{"compound": "CrOsO4", "space_group": "P21/c, #14", "method": "r2SCAN+U", "magnetic moment per formula unit [μB]": 0.00}